Calculated properties

Q: What does r2SCAN give for BiAg5Se6 (space group C2/m)?
A: The R(450 nm) is 36 %, the R(550 nm) is 30 %, the R(633 nm) is 48 % and the R(650 nm) is 51 %.

Task: estimate the r2SCAN result for RhCu2Sn4 (space group R-3m).
Answer: R(450 nm) 68 %, R(550 nm) 60 %, R(633 nm) 62 % and R(650 nm) 63 %

Task: estimate the r2SCAN result for ScLaCa2S4 (space group P2/m).
Answer: R(450 nm) 8 %, R(550 nm) 10 %, R(633 nm) 12 % and R(650 nm) 15 %

Task: estimate the r2SCAN result for AuPdRhY (space group Pmmm).
Answer: R(450 nm) 55 %, R(550 nm) 52 %, R(633 nm) 51 % and R(650 nm) 50 %

Q: What does r²SCAN+rVV10 give for AuAsTe (space group Cm)?
A: The R(450 nm) is 55 %, the R(550 nm) is 55 %, the R(633 nm) is 61 % and the R(650 nm) is 62 %.

Q: What does r2SCAN give for ZnIr3Ti4 (space group Fmmm)?
A: The R(450 nm) is 47 %, the R(550 nm) is 53 %, the R(633 nm) is 56 % and the R(650 nm) is 56 %.

Task: estimate the r2SCAN result for Sr2Cu4AuGe3 (space group P-4m2).
Answer: R(450 nm) 47 %, R(550 nm) 58 %, R(633 nm) 63 % and R(650 nm) 65 %

Task: estimate the r2SCAN result for CuPtCaGe2 (space group I-4m2).
Answer: R(450 nm) 39 %, R(550 nm) 39 %, R(633 nm) 49 % and R(650 nm) 50 %

Task: estimate the r2SCAN result for Hf3Sc (space group P63/mmc).
Answer: R(450 nm) 53 %, R(550 nm) 56 %, R(633 nm) 48 % and R(650 nm) 49 %

Task: estimate the r2SCAN result for Ag2CuPd (space group F-43m).
Answer: R(450 nm) 56 %, R(550 nm) 56 %, R(633 nm) 59 % and R(650 nm) 61 %

Q: What does r2SCAN give for Pt3Mg3Sc (space group Cmmm)?
A: The R(450 nm) is 45 %, the R(550 nm) is 57 %, the R(633 nm) is 65 % and the R(650 nm) is 66 %.

Q: What does r2SCAN give for ZnNi3B (space group Pmma)?
A: The R(450 nm) is 52 %, the R(550 nm) is 55 %, the R(633 nm) is 58 % and the R(650 nm) is 58 %.

Task: estimate the r2SCAN result for BaCaAu2In (space group I-4m2).
Answer: R(450 nm) 51 %, R(550 nm) 53 %, R(633 nm) 62 % and R(650 nm) 61 %

Q: What does r2SCAN give for ZnCuSc (space group Amm2)?
A: The R(450 nm) is 46 %, the R(550 nm) is 57 %, the R(633 nm) is 62 % and the R(650 nm) is 63 %.

Q: What does r2SCAN give for PdRh2Sc3 (space group P4/mmm)?
A: The R(450 nm) is 28 %, the R(550 nm) is 46 %, the R(633 nm) is 54 % and the R(650 nm) is 56 %.

Q: What does r²SCAN+rVV10 give for ZnIn2Bi (space group R3m)?
A: The R(450 nm) is 70 %, the R(550 nm) is 74 %, the R(633 nm) is 72 % and the R(650 nm) is 73 %.